First-principles data

Crystal; Space group; lab value; Method; Remark; E_form [eV per atom]
In5N4P; R3m; -; r2SCAN+D4+SOC; -; -0.08
Ba16NiZn2Si29; Pmm2; -; DFT-PBEsol; -; -0.44
microcline (KAlSi3O8); -; formation enthalpy = -3974.6 kJ/mol (microcline, 298.15 K); DFT-r2SCAN; -; -3.05
Pb2OsO5; #71; -; DFT-r2SCAN; -; -1.22
Sr5Rh14B10; #69; -; DFT-r2SCAN; -; -0.63
CeCrP2N6; #15; -; DFT-r2SCAN; -; -0.89
alpha-Sr3(PO4)2; R-3m; formation enthalpy = -987.3 kcal/mol (298 K); DFT-r2SCAN; -; -3.16
Y2ScAlO6; #14; -; DFT-HSE06; -; -3.57
Rh4SnTe3; P63/mmc; -; DFT-r2SCAN; -; -0.39
Rb2LiGa3F12; #166; -; DFT-r2SCAN; -; -3.02
KDyGe2O6; #15; -; DFT-r2SCAN; -; -2.46
Co4Al2InGe; #47; -; r2SCAN+rVV10; doubtful: it includes the strain energy of another functional's geometry; -0.20
ZnGeAsSb; #9; -; r2SCAN+SOC; doubtful: it includes the strain energy of another functional's geometry; -0.13
LaBiO4; #88; -; DFT-HSE06; -; -2.03
MnRuSn4; #140; -; DFT-r2SCAN; -; -0.14
La3GaSe2; #71; -; r2SCAN+rVV10; -; -1.74